Formula  Space group  Method  Result
ScNi3Ga2  P63/mmc  DFT (r2SCAN)  energy above the hull (EAH) 0.0 meV/atom; cohesive energy per atom 4.50 eV atom⁻¹; density of states at the Fermi level 0.45 per eV per atom; Sommerfeld constant without mass enhancement 6.36 mJ/(mol K²); D_calc 7.45 g/cm^3
CuAg2In4  C2/m  DFT (r2SCAN)  energy above the hull (EAH) 38 meV/atom; cohesive energy per atom 2.78 eV atom⁻¹; density of states at the Fermi level 0.36 per eV per atom; Sommerfeld constant without mass enhancement 5.88 mJ/(mol K²); D_calc 8.30 g/cm^3
YNiTiS5  P3  a learned potential, harmonic, at constant volume, without any electrons' part, on a structure that the potential relaxed and DFT didn't  harmonic heat capacity at 298 K by a learned potential 177.6 J/(mol K)
Y2N  R-3m  r²SCAN+rVV10, harmonic, at constant volume  CV(298 K) from r2SCAN harmonic phonons 66.6 J/(mol K)
Ca3NiIn3Si2  P-62m  DFT (r2SCAN)  energy above the hull (EAH) 135 meV/atom; cohesive energy per atom 3.53 eV atom⁻¹; density of states at the Fermi level 0.27 per eV per atom; Sommerfeld constant without mass enhancement 5.76 mJ/(mol K²); D_calc 4.87 g/cm^3
Sc6ZrIn3  P21/m  DFT (r2SCAN)  energy above the hull (EAH) 91 meV/atom; cohesive energy per atom 4.04 eV atom⁻¹; density of states at the Fermi level 0.82 per eV per atom; Sommerfeld constant without mass enhancement 19.3 mJ/(mol K²); D_calc 5.06 g/cm^3
Co2ZnB  C2/m  DFT (r2SCAN)  energy above the hull (EAH) 42 meV/atom; cohesive energy per atom 4.41 eV atom⁻¹; density of states at the Fermi level 0.54 per eV per atom; Sommerfeld constant without mass enhancement 5.08 mJ/(mol K²); D_calc 8.15 g/cm^3
Rb2UO2Cl4·2H2O  P-1  DFT (r2SCAN)  constant-volume heat capacity (Cv, 50 K) 118 J/(mol K); constant-volume heat capacity (Cv, 100 K) 195 J/(mol K); constant-volume heat capacity (Cv, 200 K) 261 J/(mol K); constant-volume heat capacity (Cv, 298 K) 288 J/(mol K); constant-volume heat capacity (Cv, 600 K) 318 J/(mol K); constant-volume heat capacity (Cv, 1000 K) 334 J/(mol K)
VCuIn2  P4/mmm  PBEsol+DMFT  Sommerfeld coefficient 11.860 mJ/(mol K²)
BaPdPuSe3  Cmcm  r²SCAN+rVV10  energy above the hull (EAH) 0.0 meV/atom; cohesive energy per atom 4.77 eV atom⁻¹; density of states at the Fermi level 0.35 per eV per atom; Sommerfeld constant without mass enhancement 4.98 mJ/(mol K²); D_calc 7.77 g/cm^3; heat of formation with spin-orbit effects included -1.688 eV atom⁻¹
Lu3NiGa5  P-62m  DFT (r2SCAN)  energy above the hull (EAH) 0.0 meV/atom; cohesive energy per atom 4.25 eV atom⁻¹; density of states at the Fermi level 0.23 per eV per atom; Sommerfeld constant without mass enhancement 4.95 mJ/(mol K²); D_calc 9.59 g/cm^3
AuSnCo6In4  P3m1  PBEsol+DMFT  Sommerfeld coefficient 38.99 mJ/(mol K²)